Calculated properties

crystal, space group, functional, result
Ag2Cu7, No. 71, EAM (force field), volume of the conventional unit cell (Z = 2) 235.0 Å³
In2AlP3, No. 156, PBEsol, volume of the conventional unit cell (6 atoms) 141.9 Å³; volume per atom 23.65 Å³
rock-salt PbSe, No. 225, PET-OMat-S (machine-learned potential), volume of the conventional unit cell 240.3 Å³; number of atoms in the cell 8
Sr4MnTiO8, No. 65, r2SCAN+U, volume of the conventional unit cell (Z = 2) 369.3 Å³
BaMn3Co4O12, No. 204, PBE+U, volume of the conventional unit cell 412.8 Å³; number of atoms in the cell 40
CsTaF6, R-3m, r2SCAN, volume of the conventional unit cell (hexagonal axes) 461.3 Å³; number of atoms in the cell 24
Na2WO4, Fd-3m, r2SCAN+rVV10, volume of the conventional unit cell 737.5 Å³; number of formula units Z 8
BaSrZrTiO6, F-43m, PBEsol, volume of the conventional unit cell 529.4 Å³; number of formula units Z 4; volume per atom 13.23 Å³
Si7GeSn6, No. 44, GFN1-xTB (tight binding), volume of the conventional unit cell 739.4 Å³; number of atoms in the cell 28
CuAu2AsTe4, No. 121, HSE06, volume of the conventional unit cell (16 atoms) 469.1 Å³; volume per atom 29.32 Å³
NaO4Cl, No. 137, PBEsol, volume of the conventional unit cell 169.5 Å³; number of atoms in the cell 12
Zn10Ni3O16, No. 12, r2SCAN, volume of the conventional unit cell 1169 Å³; number of atoms in the cell 116